Simulation summary

compound, symmetry, system, theory, remark, result
Ba3Co(CN)3, P63/m, holes, HSE06 + SOC, -, largest ratio of power factor to scattering time at 300 K 18 ×10¹⁰ W/(m K² s); largest ratio of power factor to scattering time at 600 K 28 ×10¹⁰ W/(m K² s); largest ratio of power factor to scattering time at 900 K 33 ×10¹⁰ W/(m K² s)
KIF2, "P63/mmc, no. 194", -, PBEsol+D3(BJ), -, minimum optical phonon frequency ω_min at the Γ point (imaginary modes negative) -30.51 cm-1
LaMgCu2Si2, "P-3m1, no. 164", -, r²SCAN, -, partial DOS of La 5d states at EF per eV and La atom 0.62; partial DOS of La 4f states at EF per eV and La atom 0.098; partial DOS of Cu 3d states at EF per eV and Cu atom 0.12; partial DOS of Si 3p states at EF per eV and Si atom 0.50
MnSnVSe3, "Cmcm, no. 63", -, r²SCAN, -, EFG Vzz (V) -2.10 ×10²¹ V/m²; asymmetry parameter of the electric field gradient at V 0.96; modulus of the vanadium nuclear quadrupole coupling e²Qq/h 2.65 MHz; highest nuclear quadrupole resonance frequency of vanadium 0.511 MHz
Zn4B2S6O25, P-3, -, r²SCAN, -, elastic modulus c11 124 GPa; elastic modulus c12 19.9 GPa; elastic modulus c13 47.8 GPa; elastic modulus c33 126 GPa; elastic modulus c44 29.7 GPa; elastic modulus c14 1.2 GPa
Ag2GeBr4, "Fdd2, no. 43", -, r2SCAN+rVV10 shifted to the HSE06 gap, -, long-wavelength refractive index 2.28; high-frequency dielectric constant 5.20; real part of the complex refractive index at 589 nm 2.40; long-wavelength birefringence 0.059; refractive-index anisotropy at 589 nm 0.073; Abbe number Vd 13
La2GeSi, Amm2, -, r²SCAN, -, nearest-neighbour Si–Si distance 2.47 Å; nearest-neighbour Ge–Ge distance 2.61 Å; minimum lanthanum–germanium bond distance d_min 3.15 Å; minimum lanthanum–silicon bond distance d_min 3.15 Å
HfMo3N4, I4/mmm, -, MACE-MPA-0 (machine-learned potential), -, formation energy -0.54 eV atom⁻¹
CaBe2As2, "P-3m1, no. 164", holes, HSE06 + SOC, -, thermoelectric power (TEP) at 600 K with doping of 1e+18 per cubic centimetre 452 μV K⁻¹; thermoelectric power (TEP) at 600 K with doping of 1e+19 per cubic centimetre 265 μV K⁻¹; thermoelectric power (TEP) at 600 K with doping of 1e+20 per cubic centimetre 127 μV K⁻¹
half-Heusler TbPtSb, -, -, r²SCAN, 4f levels left out, ΔE_hull 0.0 meV per atom; ρ_calc 11.04 g/cm3; E_form (SOC) -1.356 eV atom⁻¹
Zr2AlGe, "P21/m, no. 11", -, r²SCAN, -, G-modulus 75 GPa; elastic modulus 188 GPa
RbYS4, "P4/nbm, no. 125", -, r²SCAN, -, mean vibrational wavenumber of the Rb sublattice 75 cm-1; mean vibrational wavenumber of the Y sublattice 150 cm-1; mean vibrational wavenumber of the S sublattice 237 cm-1
MgPd2PtO6, Cmmm, -, r²SCAN, -, minimum platinum–oxygen bond distance d_min 1.94 Å; minimum palladium–oxygen bond distance d_min 2.02 Å; minimum magnesium–oxygen bond distance d_min 2.16 Å
TlSrPS4, "Pnma, no. 62", -, r2SCAN+rVV10, -, calculated SOC-corrected minimum direct gap 2.09 eV
BrF5, "Cmc21, no. 36", under 3 GPa pressure, r2SCAN+D3(BJ), -, minimum optical phonon frequency ω_min at the Γ point (imaginary modes negative) -53.13 cm-1
CsAgScCl6, "C2, no. 5", -, r2SCAN+rVV10, -, Bader volume averaged over Cs sites 38.9 Å³; Bader volume averaged over Ag sites 16.9 Å³; Bader volume averaged over Sc sites 9.7 Å³; Bader volume averaged over Cl sites 32.3 Å³